## RbTcO3 (P-1)
r²SCAN shifted to the HSE06 gap results
calculated optical absorption onset relative to E_g: 0.21 eV
direct-transition absorption onset at α = 10 × 10⁴ cm⁻¹: 2.77 eV
direct-transition absorption coefficient α(589 nm): 0.00 per μm
ideal solar cell efficiency η (thickness L = 0.5 μm, direct absorption): 6.7 %

## ScZrRuAl (#99)
DFT (r2SCAN) results
per-atom electron population of the occupied Sc(3d) states: 1.8
scandium 3d band centre (filled states only, Fermi level at zero): -2.41 eV
per-atom electron population of the occupied Zr(4d) states: 3.1
zirconium 4d band centre (filled states only, Fermi level at zero): -2.53 eV
per-atom electron population of the occupied Ru(4d) states: 7.4
ruthenium 4d band centre (filled states only, Fermi level at zero): -2.75 eV

## NaSbTeS (#160)
r²SCAN+rVV10 results
tellurium 5p band centre (filled states only, valence band top at zero): -2.05 eV
per-atom electron population of the occupied S(3p) states: 4.9
sulfur 3p band centre (filled states only, valence band top at zero): -2.41 eV

## KBa₂BiI₂ (#164)
r²SCANh results
volume: 47 Å³ per atom

## Mn₂B(100) (#140), 10.0 Å thin film
DFT (r2SCAN) results
remark: doubtful: it includes the strain energy of another functional's geometry
surface formation energy: 2.7 J m-2

## LiYb(CO3)2 (C2/c)
DFT (r2SCAN) results
lithium electric field gradient (V_zz): -0.158 ×10²¹ V/m²
asymmetry parameter of the electric field gradient at Li: 0.39
magnitude of C_Q(Li): 0.153 MHz
frequency of the uppermost Li NQR line: 0.078 MHz
carbon electric field gradient (V_zz): 3.05 ×10²¹ V/m²
asymmetry parameter of the electric field gradient at C: 0.07

## wurtzite BeO (P63mc), -2.25% uniaxial strain along [0001]
DFT (r2SCAN) results
avg. transverse strain ε_T: 0.369 %

## KSiC₁₁NF₆ (#6)
HSE06+D3 results
HSE06 bulk modulus: 106 GPa
HSE06 shear modulus G: 61 GPa
Young's modulus calculated with HSE06: 153 GPa

## Ta(110) on ZnSnF₆(011̄2)
r²SCAN+rVV10 results
remark: this method failed a lab check: work of separation
work of separation per unit area: 2.23 J m-2

## Ti4CoCu (P4/mmm)
DFT (r2SCAN) results
magnetic moment per atom: 0.1 Bohr magnetons per atom

## La₂Rh₂Sn (#71)
DFT (r2SCAN) results
lanthanum electric field gradient (V_zz): 7.37 ×10²¹ V/m²
asymmetry parameter of the electric field gradient at La: 0.28
magnitude of C_Q(La): 36.7 MHz
frequency of the uppermost La NQR line: 7.81 MHz
rhodium electric field gradient (V_zz): 12.2 ×10²¹ V/m²
asymmetry parameter of the electric field gradient at Rh: 0.41

## PbZn₃TeSe₃ (#6)
PET-MAD-S 1.6 (machine-learned potential) results
E_form: -0.6 eV/atom

## ScPdCuZn (#216)
DFT (r2SCAN) results
wavelength of the dip in reflectivity: 530 nm
reflectance at the local minimum of the reflection spectrum: 20 %

## La₂FePdO₆ (#12)
r²SCAN+U results
11 component of the elastic stiffness tensor in Voigt notation: 228 GPa
12 component of the elastic stiffness tensor in Voigt notation: 120 GPa
13 component of the elastic stiffness tensor in Voigt notation: 142 GPa
22 component of the elastic stiffness tensor in Voigt notation: 261 GPa
23 component of the elastic stiffness tensor in Voigt notation: 114 GPa
33 component of the elastic stiffness tensor in Voigt notation: 241 GPa

## Ba6TeSe2S3 (C2/m), holes
HSE06 with spin–orbit coupling results
(S²σ/τ)_max at T = 300 K: 4.9 ×10¹⁰ W/(m K² s)
(S²σ/τ)_max at T = 600 K: 9.3 ×10¹⁰ W/(m K² s)
(S²σ/τ)_max at T = 900 K: 13 ×10¹⁰ W/(m K² s)

## K3RbAl4As4O2 (P1)
CAM-B3LYP results
remark: doubtful: it includes the strain energy of another functional's geometry
mixing enthalpy with respect to C2/m Rb₂Al₂As₂O and C2/m K₂Al₂As₂O: 2.286 meV/atom

## Sr₂Pd₃CuBi₄ (#115)
optB86b-vdW results
remark: doubtful: it includes the strain energy of another functional's geometry
E_form: -0.5 eV/atom

## ZnGa₂TeSe₃ (#1)
r²SCAN+rVV10 results
bulk modulus B: 44 GPa

## Sc₅Cu₄Al (#123), +1.5% uniaxial deformation along [100]
PET-OMat-S (machine-learned potential) results
volume: 18 Å³ per atom

## Rb₂Ni(H₂P₂O₇)₂·2H₂O (#2), T = 300 K
r²SCAN+U results
intragrain lattice thermal conductivity along b for a grain size of 100 nm: 0.94 W m⁻¹ K⁻¹

## MnWO₃ (#148)
r²SCAN+U and HSE06 results
frequency of the most intense IR-active phonon: 454 1/cm
I_IR of the strongest band: 1174 km/mol
IR intensity summed over all modes: 4250 km/mol
highest longitudinal-optic (LO) polar mode frequency: 637 1/cm

## BaCu₂In₅ (#71)
DFT (r2SCAN) results
bulk modulus B: 55 GPa

## BaAgCuSe2 (Pnma), (410) surface, slab: large
the study of adsorption in HSE06+D4 (starting from r²SCAN's structures) results
E_ads of CO (HSE06+D4): -0.69 eV

## CaZnSn(101̄0) (#186), 8.0 Å thin film
hybrid DFT (HSE06) results
remark: doubtful: it includes the strain energy of another functional's geometry
surface formation energy: 1.2 J m-2

## 3R-MoSeS (R3m)
r²SCAN+rVV10 results
E_hull: 7 meV/atom
energy of cohesion: 4.79 eV/atom
density ρ: 5.95 g/cm3

## Sr2SmSbO6 (P21/c)
DFT (r2SCAN) results
electron effective mass along the b axis: 0.46 mₑ
electron effective mass perpendicular to the ab plane: 0.47 mₑ
effective mass of electrons along the crystallographic a axis: 0.49 mₑ

## Zr₂Ga contact to SiGe(001)
DFT (r2SCAN) results
interfacial energy σ: -0.17 J m-2

## non-crystalline SiAlON (20.2 at.% Si, 19.4 at.% Al, 41.6 at.% O and 18.7 at.% N)
r²SCAN+rVV10 results
remark: a learned potential made the glass
density ρ: 2.92 g/cm3

## RhBiS₂ (#166), Mn_Rh, x_Mn = 25%
hybrid DFT (HSE06) results
electronic density of states near the Fermi level (within about 0.4 eV): 0.214 states/eV per atom
spin polarisation near the Fermi level: 41.22 %
largest atomic spin magnetic moment: 4.074 μ_B

## CoGa2S4 (I-42m), at 600 K
DFT (r2SCAN) results
median mean free path of heat-carrying phonons: 67 nm
median speed of heat-carrying phonons: 2.7 km/s
median relaxation time of heat-carrying phonons: 18 ps

## Cu₂Ag₆In (#71)
DFT (r2SCAN) results
volume: 17 Å³ per atom

## VZn₂ (#63)
r²SCAN with spin–orbit coupling results
orbital contribution to the V magnetic moment with spins oriented along the c axis: -0.023 μ_B